Ni20Zn3P6 (#225) / DFT (r2SCAN) / real part ε1 of the complex permittivity for 633 nm light: -4.1 / Im(ε) at 633 nm: 16
CaInP (#129) / r2SCAN+rVV10 / real part ε1 of the complex permittivity for 633 nm light: 4.3 / Im(ε) at 633 nm: 8.5